First-principles data

When K<sub>2</sub>GaAlSn<sub>4</sub> [No. 9] is calculated with DFT-r2SCAN, the unit cell volume is 939.2 Å³, the number of formula units Z is 4 and the volume per atom is 29.35 Å³.
We ran DFT-PBEsol on LiSr<sub>4</sub>TaNb<sub>2</sub>O<sub>12</sub> [No. 139] and found that its cell volume is 512.0 Å³ and its number of formula units Z is 2.
We ran DFT-r2SCAN on In<sub>2</sub>O<sub>3</sub> [No. 160] and found that its cell volume (hexagonal axes) is 201.3 Å³ and its number of formula units Z is 3.
We ran PET-OMat-S (machine-learned potential) on Mg2LaYZn4In2 [C222] and found that its unit cell volume is 441.8 Å³, its number of formula units Z is 2 and its volume per atom is 22.09 Å³.
When Nb<sub>4</sub>SiGe<sub>2</sub>Sn<sub>3</sub> [No. 44] is calculated with RPBE, the cell volume is 441.9 Å³, the number of formula units Z is 2 and the volume per atom is 22.09 Å³.
We ran DFT-r2SCAN on Na2CdSiO4 [I-42m] and found that its volume of the unit cell is 216.0 Å³, its number of atoms in the cell is 16 and its volume per atom is 13.50 Å³.
We ran WC on YScO3 [R-3c] and found that its cell volume V (hexagonal axes) is 368.7 Å³ and its number of atoms in the cell is 30.
When MnFeTi<sub>2</sub>O<sub>6</sub> [No. 1] is calculated with r2SCAN+U, the unit-cell volume (Z = 1) is 107.7 Å³ and the volume per atom is 10.77 Å³.
When EuCuSF [No. 129] is calculated with DFT-r2SCAN, the unit cell volume (8 atoms) is 130.6 Å³ and the volume per atom is 16.33 Å³.
We ran HSE12 on MgBeSbH [No. 156] and found that its conventional cell volume is 61.37 Å³ and its number of formula units Z is 1.
We ran DFT-HSE06 on MoWRu<sub>4</sub>Ni<sub>4</sub> [No. 38] and found that its unit cell volume is 252.6 Å³, its number of formula units Z is 2 and its volume per atom is 12.63 Å³.
We ran DFT-r2SCAN on V<sub>2</sub>Ru<sub>3</sub> [No. 139] and found that its volume of the unit cell is 135.8 Å³, its number of formula units Z is 2 and its volume per atom is 13.58 Å³.
We ran DFT-r2SCAN on Y2TiAl [P4/nmm] and found that its volume of the conventional unit cell (Z = 2) is 206.5 Å³.
When BaSn<sub>2</sub>O<sub>3</sub> [No. 129] is calculated with rev-vdW-DF2, the unit cell volume (12 atoms) is 268.5 Å³.
When RhNiCu<sub>4</sub> [No. 123] is calculated with PET-OMat-S (machine-learned potential), the unit cell volume is 72.34 Å³ and the number of formula units Z is 1.
We ran r2SCAN+U+rVV10 on CrOCl [No. 59] and found that its unit cell volume is 94.86 Å³, its number of formula units Z is 2 and its volume per atom is 15.81 Å³.
We ran PET-MAD-S 1.6 (machine-learned potential) on SnSb<sub>2</sub>As [No. 25] and found that its unit-cell volume (4 atoms) is 111.6 Å³.
When SrAu<sub>4</sub>In [No. 216] is calculated with r2SCAN-L, the volume of the unit cell is 527.2 Å³ and the number of formula units Z is 4.
We ran DFT-PBEsol on Ca<sub>3</sub>SnSe<sub>4</sub> [No. 123] and found that its cell volume V is 206.1 Å³ and its number of formula units Z is 1.
When RbTa<sub>16</sub>Si<sub>4</sub>Te<sub>16</sub> [No. 83] is calculated with r2SCAN+rVV10, the conventional cell volume (Z = 1) is 1037 Å³.
When ordered In<sub>0.75</sub>Ga<sub>0.25</sub>N [No. 156] is calculated with optB88-vdW, the cell volume (8 atoms) is 122.4 Å³ and the volume per atom is 15.30 Å³.
When BaYb<sub>2</sub>NiO<sub>5</sub> [No. 71] is calculated with r2SCAN+U, the cell volume (Z = 2) is 238.7 Å³.
We ran DFT (LDA) on Sr<sub>2</sub>RhZn [No. 38] and found that its volume of the conventional unit cell is 202.1 Å³, its number of formula units Z is 2 and its volume per atom is 25.26 Å³.
We ran HSE06+D3 on Sc(AsF<sub>6</sub>)F<sub>2</sub> [No. 2] and found that its cell volume (40 atoms) is 554.0 Å³ and its volume per atom is 13.85 Å³.